DFT results

According to r2SCAN, Ag2Ga6Al [P-6m2, No. 187] has a bare conduction-electron plasma energy Ep of 9.38 eV, a minimum unscreened ħω_p over polarizations of 9.10 eV, a lowest plasmon energy ħω_pl of 13.21 eV, a plasmonic figure of merit −ε′/ε″ at 633 nm of 2.6, a solar absorptance of an opaque sample of 8 % and a visible transmittance T_vis at a film thickness of 10 nm of 10 %.
At the r2SCAN level, LaPd2Sn [Pnma, No. 62] shows a bare conduction-electron plasma energy Ep of 2.04 eV, a minimum unscreened ħω_p over polarizations of 1.53 eV, a lowest plasmon energy ħω_pl of 11.48 eV, a plasmonic figure of merit −ε′/ε″ at 633 nm of 0.04, a solar absorptance of an opaque sample of 46 % and a visible transmittance T_vis at a film thickness of 10 nm of 26 %.